At the r²SCAN level, RbBiTe2 (space group #166) shows a net magnetic moment μ of 0.00 Bohr magnetons per atom.